According to HISS, quaternary Heusler SnNiCoMn (F4̄3m) has a magnetic moment of 6.14 μB per formula unit.
According to r²SCAN, Ba2Bi2OSe4 (C2/m) has a magnetic moment of 0.00 μB per formula unit.
According to GGA-PBEsol, NiGe3S4 (Pmmm) has a magnetic moment of 0.12 μB per formula unit.
At the r2SCAN+rVV10 level, CuNaSe (P4/nmm) shows a magnetic moment of 0.00 μB per formula unit.
At the r2SCAN+U level, TiMnSr₂O₆ (Fm3̄m) shows a magnetic moment of 0.00 μB per formula unit.
According to GGA-PBEsol, ZrFe4Si2 (P42/mnm) (remark: other calculations of this phase find no net moment) has a magnetic moment of 2.99 μB per formula unit.
According to LDA, Co₂Cu₃Mo (P6̄m2) (remark: another spin order may be lower) has a magnetic moment of 3.23 μB per formula unit.
According to r2SCAN+rVV10, Al₂V₂LiC (P6₃/mmc) (remark: the magnetic order is undecided) has a magnetic moment of 0.54 μB per formula unit.